* Ni2 Pd1 S4 (Cmmm, no. 65), at p = 3 GPa: DFT-r2SCAN lowest zone-center optical phonon frequency (negative if imaginary) 104.3 cm-1